CoGa2Ni (#123) / PBEsol+DMFT / largest lasting moment of a d shell in the paramagnet: 0.387 μB / largest instantaneous moment of a d shell: 1.402 μB / mass enhancement of the quasiparticles: 1.565
Ni2AuSn (I4/mmm) / PBEsol+DMFT / largest lasting moment of a d shell in the paramagnet: 0.080 μB / largest instantaneous moment of a d shell: 0.960 μB / mass enhancement of the quasiparticles: 1.386